Simulation summary

TaRuSb (tantalum ruthenium antimonide) (F-43m)
functional: r2SCAN meta-GGA
lattice thermal conductivity κ_a at 300 K from r2SCAN BTE calculations: 22.42 W m-1 K-1
κ_lat,b (300 K, BTE, r2SCAN): 22.42 W m-1 K-1
lattice thermal conductivity κ_L in the c direction at 300 K from the phonon BTE with the r2SCAN functional: 22.42 W m-1 K-1
cutoff MFP giving half of the total lattice thermal conductivity at 300 K by the BTE with the r2SCAN meta-GGA: 55.4 nm
Tr(κ_L)/3 of the isotopically pure material at 300 K (BTE, r2SCAN functional): 22.75 W m-1 K-1
relative weight of four-phonon processes in the scattering of heat-conducting phonons at 300 K (r2SCAN Boltzmann transport): 2.6 %

C15H10F6S2 (P-1)
functional: r2SCAN+rVV10
electron effective mass m*: 12.00 m₀

AuP (gold phosphide) (Imma)
functional: r2SCAN meta-GGA
largest phonon frequency in the Brillouin zone: 522 cm⁻¹
DOS-weighted average phonon frequency ω_av: 219 cm⁻¹
equivalent Debye temperature for the first phonon frequency moment: 421 K
largest gap in the vibrational density of states (VDOS): 93 cm⁻¹
zero-point energy: 40.8 meV per atom
c_V(298 K): 0.192 J g⁻¹ K⁻¹

Ni-Cu-Zn compound Ni3Cu2Zn2 (C2/m)
functional: r2SCAN meta-GGA
shear modulus μ: 60.7 GPa
modulus of elasticity in tension: 163 GPa
Poisson's coefficient ν: 0.34
density: 9.02 g/cc
bulk modulus B: 169 GPa
A^U: 2.0

Fr2MoCuI6 (francium molybdenum copper iodide) (Fm-3m), at 1.5 GPa
functional: HSE06 hybrid DFT
remark: not the ground state
maximum spin magnetic moment on a single atom: 2.571 μ_B

C16H13N3S2 (P21)
functional: r2SCAN+rVV10
electron effective mass m*: 4.90 m₀

YbSiN2 (P21/c)
functional: r2SCAN shifted to the HSE06 gap + spin-orbit coupling
computed absorption onset energy minus bandgap: 0.07 eV
threshold energy for direct absorption of 10 per micrometer: 2.61 eV
direct absorption coefficient at 589 nm: 0.00 per μm
photovoltaic efficiency limit of a 0.5 μm film from direct optical transitions: 13.6 %

Hf-Ti-Cu-Sn compound HfTiCu2Sn4 (P4mm), (001) face, Ti termination above Sn and, on the other side, 2 Sn termination above Hf
functional: r2SCAN meta-GGA
γ_avg: 0.97 J m-2
tensile surface stress averaged over both faces and all in-plane directions: 0.6 N/m